DFT results

Ga2TiO5 (P21); r2SCAN (remark: signs depend on the cell's orientation); second-harmonic coefficient (d23): 1.25 pm/V; second-harmonic coefficient (d16): 1.18 pm/V; second-harmonic coefficient (d22): 0.66 pm/V; second-harmonic coefficient (d14): -0.16 pm/V